We ran GGA-PBEsol on Ca2Si3O8 (C2/m) and found that its formation energy is -3.0 eV atom⁻¹. In experiments on O6P4 (P21/m), the formation enthalpy is -1640.1 kJ/mol (derived using P4O10 formation enthalpy of -2983.1 kJ/mol). When O6P4 (P2_1/m) is calculated with r2SCAN+rVV10, the formation energy is -1.6 eV atom⁻¹. We ran r²SCAN on MnRh4Al5 (P4/mmm) and found that its formation energy is -1.0 eV atom⁻¹. We ran r²SCAN on Ga4LaTi2 (I4/mmm) and found that its formation energy is -0.5 eV atom⁻¹.